Simulation summary

crystal, symmetry, theory, mean distance from Te to its 6 nearest neighbours [Å], mean distance from S to its 6 nearest neighbours [Å]
MgPb2SnTeS3, Pm, r²SCAN, 3.124, 2.971